DFT results

## orthorhombic intermetallic VFeRuIr [Pmmm], 193Ir nuclear gamma resonance (NGR) spectrum
r2SCAN results
Ir IS vs. Ir metal: 1.29 mm/s